First-principles data

Task: estimate the PBEsol result for half-Heusler NiSbY.
Answer: theoretical minimum vertical gap between the valence and conduction bands 1.24 eV

Task: estimate the HSE06 result for CdK₂O₆P₂ [C2/m].
Answer: theoretical minimum vertical gap between the valence and conduction bands 5.56 eV and bandgap calculated with spin–orbit coupling (SOC) 5.20 eV

Q: What does r2SCAN+rVV10 give for GePb₅Se₆ [C2/m]?
A: The theoretical minimum vertical gap between the valence and conduction bands is 0.43 eV and the bandgap calculated with spin–orbit coupling (SOC) is 0.00 eV.

Task: estimate the HSE06 result for YRh3O6 [C2/m].
Answer: theoretical minimum vertical gap between the valence and conduction bands 3.43 eV

Q: What does HSE06 give for K₂S₄Te [C2/m]?
A: The theoretical minimum vertical gap between the valence and conduction bands is 2.45 eV.

Task: estimate the HSE06 result for RbPO₃ (rubidium metaphosphate) [P2₁/c].
Answer: theoretical minimum vertical gap between the valence and conduction bands 6.83 eV and bandgap calculated with spin–orbit coupling (SOC) 6.80 eV

Task: estimate the HSE06 result for CaCdW2O8 [I-4].
Answer: theoretical minimum vertical gap between the valence and conduction bands 4.75 eV

Task: estimate the r²SCAN result for TiTcCoSn [F-43m].
Answer: theoretical minimum vertical gap between the valence and conduction bands 0.08 eV and bandgap calculated with spin–orbit coupling (SOC) 0.08 eV

Task: estimate the r²SCAN result for SrRu2Te5 [P21/c].
Answer: theoretical minimum vertical gap between the valence and conduction bands 1.03 eV

Task: estimate the HSE06 result for C₆H₇BrO₄ [P2₁].
Answer: theoretical minimum vertical gap between the valence and conduction bands 5.50 eV and bandgap calculated with spin–orbit coupling (SOC) 5.36 eV

Task: estimate the HSE06 result for CuF₆LiMg [P4₂nm].
Answer: theoretical minimum vertical gap between the valence and conduction bands 4.12 eV

Q: What does HSE06 give for Mn2VBr6 [C2/m]?
A: The theoretical minimum vertical gap between the valence and conduction bands is 3.55 eV.

Q: What does HSE06 give for Cs₂F₇Hg₂Tl [I4/mmm]?
A: The theoretical minimum vertical gap between the valence and conduction bands is 4.76 eV, the bandgap calculated with spin–orbit coupling (SOC) is 3.46 eV and the theoretical smallest same-k valence-to-conduction gap with SOC is 4.57 eV.

Task: estimate the HSE06 result for CsO₂Pu [R3̄m].
Answer: theoretical minimum vertical gap between the valence and conduction bands 1.14 eV

Task: estimate the HSE06 result for cubic perovskite barium hafnium sulfide.
Answer: theoretical minimum vertical gap between the valence and conduction bands 1.87 eV, bandgap calculated with spin–orbit coupling (SOC) 1.36 eV and theoretical smallest same-k valence-to-conduction gap with SOC 1.71 eV

Task: estimate the HSE06 result for C₁₈H₂₀CuN₂O₁₀S₂ [P1̄].
Answer: theoretical minimum vertical gap between the valence and conduction bands 3.59 eV

Task: estimate the HSE06 result for KLiWO₄ (lithium potassium tungstate) [Cc].
Answer: theoretical minimum vertical gap between the valence and conduction bands 6.76 eV, bandgap calculated with spin–orbit coupling (SOC) 6.66 eV and theoretical smallest same-k valence-to-conduction gap with SOC 6.75 eV

Q: What does HSE06 give for POBr3 [Pnma]?
A: The theoretical minimum vertical gap between the valence and conduction bands is 4.44 eV and the bandgap calculated with spin–orbit coupling (SOC) is 4.35 eV.

Q: What does HSE06 give for Sn2SiSe4 [Cm]?
A: The theoretical minimum vertical gap between the valence and conduction bands is 1.08 eV, the bandgap calculated with spin–orbit coupling (SOC) is 0.71 eV and the theoretical smallest same-k valence-to-conduction gap with SOC is 1.05 eV.

Q: What does HSE06 give for Ba₂OSe [I4̄2d]?
A: The theoretical minimum vertical gap between the valence and conduction bands is 3.49 eV and the bandgap calculated with spin–orbit coupling (SOC) is 3.30 eV.

Task: estimate the HSE06 result for H₃NaS [Pmc2₁].
Answer: theoretical minimum vertical gap between the valence and conduction bands 4.49 eV and bandgap calculated with spin–orbit coupling (SOC) 4.43 eV

Task: estimate the r²SCAN result for B₃CNa [Pnma].
Answer: theoretical minimum vertical gap between the valence and conduction bands 1.53 eV

Task: estimate the r²SCAN result for LiPdScSn [F4̄3m].
Answer: theoretical minimum vertical gap between the valence and conduction bands 1.02 eV and bandgap calculated with spin–orbit coupling (SOC) 0.49 eV

Q: What does HSE06 give for wolframite-type MgWO4 [P2/c]?
A: The theoretical minimum vertical gap between the valence and conduction bands is 4.94 eV.
As measured, it has a band gap of 4.06 eV (wolframite, direct, optical absorption).